Simulation summary

PBE+D3(BJ) run on Ga4N3P [Imm2] finished: unit cell volume = 217.8 Å³, number of formula units Z = 2
HSE06 run on Zr2CoSi3 [P63/mmc] finished: unit cell volume = 172.2 Å³, number of atoms in the cell = 12
GGA-PBE run on YNi2Ga3 [P6/mmm] finished: unit cell volume = 290.3 Å³, number of atoms in the cell = 18
PET-OMat-S (machine-learned potential) run on N₆TaTiZr₄ [P4mm] finished: unit cell volume = 138.5 Å³, number of atoms in the cell = 12
N12 run on C₃Hf₃N₂Nb₂ [I4/mmm] finished: unit cell volume = 223.9 Å³, number of formula units Z = 2, volume per atom = 11.19 Å³
GGA-PBEsol run on Cr₂IrO₈Sb [Cmmm] finished: unit cell volume (24 atoms) = 248.5 Å³
SCAN+rVV10 run on InSbTeSSe [Pm] finished: unit cell volume = 306.2 Å³, number of atoms in the cell = 10, volume per atom = 30.62 Å³
r²SCAN+rVV10 run on BaCdGa3 [I-4m2] finished: unit cell volume = 232.7 Å³, number of formula units Z = 2
r²SCAN+rVV10 run on TaS₂ (tantalum(IV) sulfide) [R-3m] finished: unit cell volume (hexagonal axes) = 178.9 Å³, number of formula units Z = 3, volume per atom = 19.87 Å³
PET-OMat-S (machine-learned potential) run on LaTi₂Zn [P4mm] finished: unit cell volume (Z = 1) = 84.08 Å³, volume per atom = 21.02 Å³
PET-MAD-S 1.6 (machine-learned potential) run on HfNbZr2Ti2N6 [Amm2] finished: unit cell volume = 266.6 Å³, number of formula units Z = 2
LDA run on ordered Sc₀.₅In₀.₅N [P4/mmm] finished: unit cell volume = 46.60 Å³, number of atoms in the cell = 4
r²SCAN run on Ge₂O₆SnTi [Fm-3m] finished: unit cell volume = 488.5 Å³, number of formula units Z = 4, volume per atom = 12.21 Å³
GGA-PBEsol run on Mn5FeGeGa [Amm2] finished: unit cell volume (16 atoms) = 183.1 Å³, volume per atom = 11.44 Å³
SCAN run on CuPt-ordered GaP₀.₅As₀.₅ [R3m] finished: unit cell volume (hexagonal axes, 12 atoms) = 259.6 Å³, volume per atom = 21.63 Å³
r²SCAN run on CoMn2V3O8 [R-3m] finished: unit cell volume (hexagonal axes) = 451.9 Å³, number of atoms in the cell = 42, volume per atom = 10.76 Å³
r²SCAN run on Ca₅Mg₃ [Cmmm] finished: unit cell volume (Z = 2) = 545.9 Å³
MACE-MPA-0 (machine-learned potential) run on Ga₅Hf₂ [P4/mbm] finished: unit cell volume (Z = 2) = 263.5 Å³, volume per atom = 18.82 Å³
r²SCAN+rVV10 run on FeI₄Li [P-42c] finished: unit cell volume = 451.3 Å³, number of formula units Z = 2
r²SCAN+rVV10 run on Li2Rh3AgBi3 [P63/mcm] finished: unit cell volume (Z = 2) = 322.9 Å³, volume per atom = 17.94 Å³
SevenNet-0 (machine-learned potential) run on Bi₂MgO₆Ti [R-3] finished: unit cell volume (hexagonal axes, 30 atoms) = 384.1 Å³
r²SCAN+D3 run on (PH3Cl2)(BrCl) [Cm] finished: unit cell volume (Z = 2) = 307.0 Å³, volume per atom = 19.19 Å³
PBE+D4 run on As₄BGa₃ [P-43m] finished: unit cell volume (8 atoms) = 161.4 Å³, volume per atom = 20.17 Å³
r²SCAN run on Hf₅In₂Rh₈Ti [P2/m] finished: unit cell volume = 269.6 Å³, number of formula units Z = 1